Within HSEsol, K2CdSiS4 (No. 5) is found to have a formation energy from the elements of -1.07 eV per atom.